Calculated properties

crystal & functional & remark & result \\
\hline
Os(0001) bonded to scheelite-structured PbWO4(101) & r²SCAN+rVV10 with HSE06 band edges & - & electron injection barrier 1.96 eV \\
In2AsP(110) covered by Mo & r²SCAN with HSE06 band edges & this method failed a lab check: a barrier's change between two contacts on one III–V crystal; this method failed a lab check: a barrier's change between two nitrides or other such compounds on Si or Ge & electron injection barrier -0.158 eV; hole injection barrier 0.908 eV \\